First-principles data

At the r2SCAN meta-GGA level, Ti3CuGa2 (Cmmm) shows a mean Bader basin volume (Ti) of 11.7 Å³, a mean Bader basin volume (Cu) of 17.2 Å³ and a mean Bader basin volume (Ga) of 19.5 Å³.